formula  space group  method  result
Co<sub>2</sub>Fe<sub>5</sub>Ge  I4/mmm  GGA-PBEsol  cell volume V 181.0 Å³; number of atoms in the cell 16
ordered Cd<sub>0.8</sub>Zn<sub>0.2</sub>S<sub>0.8</sub>Se<sub>0.2</sub>  R3m  GGA-PBEsol  volume of the unit cell (hexagonal axes, 30 atoms) 726.5 Å³; volume per atom 24.22 Å³
AuIrNi<sub>6</sub>  P4/mmm  SevenNet-0 (machine-learned potential)  unit cell volume (Z = 1) 97.84 Å³
BaH<sub>2</sub>Sb<sub>2</sub>Sr  P1  GGA-PBEsol  cell volume 156.8 Å³; number of formula units Z 1